* ytterbium(III) chloride [P42/mnm, tetragonal]: r2SCAN+rVV10 volume of the conventional unit cell (16 atoms) 438.4 Å³
* MoSTe [P63mc, hexagonal]: optB88-vdW volume of the conventional unit cell 134.3 Å³, number of formula units Z 2
* Al5Ru6W [Cmmm, orthorhombic]: MACE-MPA-0 (machine-learned potential) volume of the conventional unit cell (24 atoms) 333.2 Å³
* antiperovskite InSc3C [Pm-3m, cubic]: PBE volume of the conventional unit cell (5 atoms) 94.16 Å³
* BeZrAs2 [P3m1, trigonal]: HSE06 volume of the conventional unit cell 75.56 Å³, number of formula units Z 1
* TaSiC2 [P63mc, hexagonal]: PBEsol volume of the conventional unit cell (Z = 2) 97.65 Å³
* NiCu5 [P4/mmm, tetragonal]: SevenNet-0 (machine-learned potential) volume of the conventional unit cell (Z = 1) 69.63 Å³
* Fe2Ni [Fm-3m, cubic]: RPBE volume of the conventional unit cell (12 atoms) 170.7 Å³